Computed values

Task: estimate the r2SCAN result for rhombohedral BaHfF6 (barium hexafluorohafnate) (R-3m).
Answer: energy above hull 36 meV/atom, cohesive energy 5.86 eV/atom, density 5.78 g/cm³ and formation energy with spin-orbit coupling -4.154 eV/atom

Task: estimate the r2SCAN+rVV10 result for tetragonal V-Fe-Pt compound VFePt2 (P4/mmm) (remark: doubtful).
Answer: formation energy -0.53 eV per atom

Task: estimate the r2SCAN result for tetragonal Zr-Ir-Pt compound Zr4IrPt (P4/mcc).
Answer: formation energy -0.78 eV per atom

Q: What does r2SCAN give for 6H-perovskite Ba3ZrIr2O9?
A: The vibrational free energy (50 K) is 57 meV/atom, the vibrational free energy (100 K) is 55 meV/atom, the vibrational free energy (200 K) is 42 meV/atom, the vibrational free energy (298 K) is 22 meV/atom, the vibrational free energy (600 K) is -78 meV/atom and the vibrational free energy (1000 K) is -267 meV/atom.